DFT results

## ReLiO2F4 [P-421m, tetragonal], p-type conduction
r²SCAN + spin-orbit coupling results
remark: The holes are so heavy that they may hop rather than move in bands, which the calculation assumes
highest power factor over relaxation time (300 K): 2.3 ×10¹⁰ W/(m K² s)
highest power factor over relaxation time (600 K): 1.3 ×10¹⁰ W/(m K² s)
highest power factor over relaxation time (900 K): 0.92 ×10¹⁰ W/(m K² s)

## copper iron indium selenide (CuFe2InSe4) [I-42m, tetragonal]
r²SCAN shifted to the HSE06 gap results
refractive index at 589 nm (across c): 3.09
refractive index at 589 nm (along c): 3.19

## strontium scandium phosphide (SrScP) [P4/nmm, tetragonal]
HSE06 results
remark: doubtful: it includes the strain energy of another functional's geometry
formation energy: -1.0 eV/atom

## Al2Ir2NiFeV2 [P-4m2, tetragonal]
r²SCAN + spin-orbit coupling results
magnetic anisotropy constant: 0.78 MJ/m³
magnetic anisotropy energy: 0.13 meV per magnetic atom
magnetic hardness parameter: 4.86
spin magnetisation: 0.20 T

## calcium bismuth oxide (Ca5Bi2O2) [P4/mmm, tetragonal]
SOGGA11 results
onset of strong absorption (10 per μm): 1.835 eV
reflectance at 589 nm: 31.05 %
refractive index at 589 nm: 3.344
extinction coefficient at 589 nm: 0.727
refractive index at 193 nm: 0.962
extinction coefficient at 193 nm: 1.589

## rubidium cerium protactinium telluride (Rb3Ce2PaTe6) [C2/m, monoclinic]
r²SCAN+rVV10 results
magnetic moment: 0.3 μB/atom

## LaPdIrGe2 [I-4m2]
N12 results
density of states within about 0.2 eV of the Fermi level: 0.809 states/eV per atom

## Ti-Zn compound TiZn13 [C2/m, monoclinic]
r2SCAN results
wavelength (dip in reflectance): 600 nm
reflectance (dip in reflectance): 64 %

## strontium neptunium zirconium oxide (Sr2NpZrO6) [C2/m, monoclinic]
r2SCAN results
electron density of states mass: 32 m_e
effective density of conduction states at 300 K: 4.5e+21 per cm³
distance to the next conduction band of its spin: 0.13 eV
hole mass: 19 m_e
hole density of states mass: 18 m_e
effective density of valence states at 300 K: 1.9e+21 per cm³

## Y-Fe-Al compound YFe2Al10 [Cmcm, orthorhombic], P at infinite dilution
r2SCAN results
remark: it replaces Al
heat of solution at saturation: 1.67 eV
change of volume: -4.8 Å³ per solute atom

## Hf-Rh-Ir compound Hf2RhIr [Pmmn, orthorhombic]
r2SCAN results
resistivity times mean free path along worst axis: 14.4 ×10⁻¹⁶ Ω m²

## hafnium copper germanide (Hf2CuGe4) [Cmcm, orthorhombic]
r²SCAN + spin-orbit coupling results
remark: The undoped crystal's own electrons and holes change the coefficient by 10 μV/K or more up to 10²¹ per cm³ at 300 K, up to 10²¹ at 600 K and up to 10²¹ at 900 K, and the second set's often at heavier doping and lower temperature too. Those values hang on the overlap, and on giving electrons and holes the same relaxation time
undoped conductivity over relaxation time (c, 300 K): 280 ×10¹⁸ per Ω m s
undoped conductivity over relaxation time (c, 600 K): 280 ×10¹⁸ per Ω m s
undoped conductivity over relaxation time (c, 900 K): 280 ×10¹⁸ per Ω m s

## VNbMgO2F8 [Cm, monoclinic], +2.4% uniaxial strain along [100]
rVV10 results
lowest optical phonon at the zone centre (negative if imaginary): 43.55 cm⁻¹

## kappa-alumina
r2SCAN results
strongest Raman line: 744 cm-1
strongest Raman line percent of area: 11
strongest Raman line efficiency: 1.9 ×10⁻⁹ per cm per sr
total Raman efficiency: 19 ×10⁻⁹ per cm per sr
mean electronic permittivity: 3.03
measured: Al2O3 (phase not stated): electronic permittivity = 3.1 (from n squared)

## Si2S3O [C2, monoclinic], +3% biaxial strain in the (010) plane
HSE06 results
lowest optical phonon at the zone centre (negative if imaginary): 95.29 cm⁻¹

## ZnVO3 [P-1]
r2SCAN results
magnetic moment: 0.2 μB/atom

## Rb-Au compound Rb3Au7 [Cmmm, orthorhombic]
r²SCAN + spin-orbit coupling results
remark: The undoped crystal's own electrons and holes change the coefficient by 10 μV/K or more up to 10²¹ per cm³ at 300 K, up to 10²¹ at 600 K and up to 10²¹ at 900 K, and the second set's often at heavier doping and lower temperature too. Those values, of which some even have their sign reversed, hang on the overlap, and on giving electrons and holes the same relaxation time. r2SCAN can close a real gap. HSE06 gives these bands no gap
undoped Seebeck coefficient with scattering by density of states (300 K): -7 μV/K
undoped Seebeck coefficient with scattering by density of states (600 K): -9 μV/K
undoped Seebeck coefficient with scattering by density of states (900 K): -4 μV/K

## barium tungstate [P21/c, monoclinic]
r²SCANh results
calculated least direct gap: 5.08 eV
density: 7.22 g/cm³
energy above competing phases: 35 meV/atom
measured: BaWO4 (tetragonal, I41/a): density = 6.4 g/cm³

## Mg-In-Sn compound Mg3InSn2 [Cmmm, orthorhombic]
r2SCAN results
absorption of a small sphere in water (400 to 700 nm): 8.2 μm²/μm³
absorption of a small sphere in water (700 to 1350 nm): 3.8 μm²/μm³

## La2MgZn2 [Cmmm]
r2SCAN results
magnon bandwidth: 293 meV

## HfSiS4 [I41/amd]
r2SCAN results
lowest optical phonon at the zone centre (negative if imaginary): -46.40 cm⁻¹
mean electronic relative permittivity: 7.538
long-wavelength refractive index (mean over directions): 2.746
birefringence (extraordinary less ordinary index): 0.234

## nickel manganese oxide (NiMn2O6) [P-31m, trigonal], at 600 K
r²SCAN+U results
lattice thermal conductivity within one 100 nm grain (a): 6.0 W/(m K)
lattice thermal conductivity within one 100 nm grain (b): 6.0 W/(m K)
lattice thermal conductivity within one 100 nm grain (c): 3.8 W/(m K)

## Li2Mn(CO3)(PO4) [P21/m]
r²SCAN+U results
hole mass (along b): 3.4 m_e
hole mass (normal to the bc plane): 12 m_e
hole mass (along c): 25 m_e

## HfSnGe2O7 [C2, monoclinic], F_i[0], 33-atom cell, from the pure elements
SevenNet-l3i5 (machine-learned potential) results
formation energy: -2.1 eV